When GaTi4N3 [P63/mmc] is calculated with r2SCAN, the ω_p is 1.7 eV, the square root of the mean-square Fermi velocity is 0.29 ×10⁶ m/s, the Allen–Dynes logarithmically averaged phonon energy is 34 meV, the ħω̄_2 is 42 meV, the EPC constant λ × second moment of the phonon energy ⟨ω²⟩ is 230 meV² and the energy below which phonons contribute 50% of the EPC constant λ is 32 meV.
When GaN2Zr4 [Cmcm] is calculated with r2SCAN, the ω_p is 3.3 eV, the square root of the mean-square Fermi velocity is 0.44 ×10⁶ m/s, the total density of states at E_F (spin up + spin down) is 0.33 per eV per atom, the electron-phonon coupling strength is 0.34, the electron-phonon coupling parameter for transport is 0.37 and the phonon energy ħω where cumulative λ_tr(ω) reaches λ_tr/2 is 22 meV.
When GeIr2Mg4Si [P-6m2] is calculated with PBEsol with spin–orbit coupling, the plasma frequency along the a axis is 5.8 eV and the ħω_p,c is 1.2 eV.
We ran PBEsol with spin–orbit coupling on Pt2RhSn [P4/mmm] and found that its plasma frequency along the a axis is 3.1 eV and its ħω_p,c is 3.8 eV.
When β-LiSn is calculated with r2SCAN, the ω_p is 4.9 eV, the square root of the mean-square Fermi velocity is 0.91 ×10⁶ m/s, the total density of states at E_F (spin up + spin down) is 0.23 per eV per atom, the electron-phonon coupling strength is 0.45, the electron-phonon coupling parameter for transport is 0.44 and the phonon energy ħω where cumulative λ_tr(ω) reaches λ_tr/2 is 9.6 meV.
When PdPt2Sc [P4/mmm] is calculated with PBEsol with spin–orbit coupling, the ω_p is 4.3 eV, the square root of the mean-square Fermi velocity is 0.36 ×10⁶ m/s, the total density of states at E_F (spin up + spin down) is 0.84 per eV per atom, the electron-phonon coupling strength is 0.30, the electron-phonon coupling parameter for transport is 0.31 and the phonon energy ħω where cumulative λ_tr(ω) reaches λ_tr/2 is 14 meV.
When Al2LaSiZn [I4mm] is calculated with r2SCAN, the ω_p is 4.9 eV, the square root of the mean-square Fermi velocity is 0.62 ×10⁶ m/s, the Allen–Dynes logarithmically averaged phonon energy is 18 meV, the ħω̄_2 is 24 meV, the EPC constant λ × second moment of the phonon energy ⟨ω²⟩ is 300 meV² and the energy below which phonons contribute 50% of the EPC constant λ is 18 meV.
When YFeCo3B [P6/mmm] is calculated with PBEsol, the plasma energy of the carriers of each spin is 1.3 eV, the Fermi-level DOS for each spin direction is 0.48 per eV per atom, the electron-phonon coupling strength for carriers of either spin is 0.51 and the transport e-ph coupling strength for each spin direction is 0.44.
When AlOSc3 [Cmcm] is calculated with r2SCAN, the ω_p is 3.3 eV, the square root of the mean-square Fermi velocity is 0.34 ×10⁶ m/s, the Allen–Dynes logarithmically averaged phonon energy is 24 meV, the ħω̄_2 is 28 meV, the EPC constant λ × second moment of the phonon energy ⟨ω²⟩ is 250 meV² and the energy below which phonons contribute 50% of the EPC constant λ is 25 meV.
We ran PBEsol with spin–orbit coupling on CaGaSn [P63/mmc] and found that its ω_p is 2.0 eV, its square root of the mean-square Fermi velocity is 0.51 ×10⁶ m/s, its total density of states at E_F (spin up + spin down) is 0.15 per eV per atom, its electron-phonon coupling strength is 0.14, its electron-phonon coupling parameter for transport is 0.14 and its phonon energy ħω where cumulative λ_tr(ω) reaches λ_tr/2 is 15 meV.
We ran r2SCAN on SrZn2 [Imma] and found that its plasma frequency along the a axis is 4.0 eV, its plasma energy ħω_p in the b direction is 3.4 eV and its ħω_p,c is 3.8 eV.
We ran r2SCAN on Hg7Rb2 [P-3m1] and found that its ω_p is 3.5 eV, its square root of the mean-square Fermi velocity is 0.70 ×10⁶ m/s, its total density of states at E_F (spin up + spin down) is 0.30 per eV per atom, its electron-phonon coupling strength is 0.92, its electron-phonon coupling parameter for transport is 0.90 and its phonon energy ħω where cumulative λ_tr(ω) reaches λ_tr/2 is 2.7 meV.
When Sc3RuPt2Ga3 [P-62m] is calculated with PBEsol with spin–orbit coupling, the ω_p is 2.7 eV, the square root of the mean-square Fermi velocity is 0.27 ×10⁶ m/s, the Allen–Dynes logarithmically averaged phonon energy is 14 meV, the ħω̄_2 is 18 meV, the EPC constant λ × second moment of the phonon energy ⟨ω²⟩ is 160 meV² and the energy below which phonons contribute 50% of the EPC constant λ is 14 meV.
We ran r2SCAN on In2Ir3Ti2 [R-3m] and found that its ω_p is 3.7 eV, its square root of the mean-square Fermi velocity is 0.48 ×10⁶ m/s, its Allen–Dynes logarithmically averaged phonon energy is 14 meV, its ħω̄_2 is 19 meV, its EPC constant λ × second moment of the phonon energy ⟨ω²⟩ is 93 meV² and its energy below which phonons contribute 50% of the EPC constant λ is 14 meV.
When AlB2-type hafnium diboride is calculated with r2SCAN, the plasma frequency along the a axis is 4.9 eV and the ħω_p,c is 4.7 eV.
When BiSc3Te2 [I4/mmm] is calculated with r2SCAN, the plasma frequency along the a axis is 4.3 eV and the ħω_p,c is 4.3 eV.